Simulation summary

PBE+D3 predicts that Ga2InAlAs4 [P3m1] has a cell volume of 199.7 Å³, a number of formula units Z of 1 and a volume per atom of 24.96 Å³.